First-principles data

[r2SCAN with spin–orbit coupling] Sr3Zr2O7 (I4/mmm), negative charge carriers (e⁻): peak τ-scaled power factor σS²/τ at 300 K = 5.7 ×10¹⁰ W/(m K² s), peak τ-scaled power factor σS²/τ at 600 K = 15 ×10¹⁰ W/(m K² s), peak τ-scaled power factor σS²/τ at 900 K = 27 ×10¹⁰ W/(m K² s)
[DFT-r2SCAN] Ba2Au4Ge3Sb (P-4m2): wavelength of the reflectance dip = 590 nm, R_min at the reflectivity dip = 45 %
[r2SCAN+rVV10] La3CuSiSe7 (P63), temperature: 300 K: median MFP of heat-carrying phonons = 37 nm, median speed of heat-carrying phonons = 2.1 km s⁻¹, τ_median of heat-conducting phonons = 18 ps
[MS-PBEl] Y2Pt3Cu (P63/mmc): N(E) within ~0.4 eV of EF = 0.406 states/eV per atom
[r2SCAN+U+rVV10] PbMnO3 (P2/c): density of states at the Fermi level with spin-orbit coupling = 0.09 per eV per atom
[r2SCAN+U] Li2CoCr2O6 (C2/m): EFG Vzz (Li) = 0.05 ×10²¹ V/m², ηQ(Li) = 0.96, magnitude of e²qQ/h at the Li site = 0.045 MHz, highest pure quadrupole resonance frequency of lithium = 0.026 MHz, EFG Vzz (Co) = -1.59 ×10²¹ V/m², ηQ(Co) = 0.70
[r2SCAN+rVV10] LuTe3 (Cmcm), (010) surface: specific surface energy = 0.2 J m⁻²
[DFT-r2SCAN] TmFe4Al8 (I4/mmm): shear modulus = 90.5 GPa, Young's modulus (Y) = 217 GPa, Poisson's ratio ν = 0.20, ρ_calc = 5.38 g/cc, B = 121 GPa, universal anisotropy index A^U = 0.28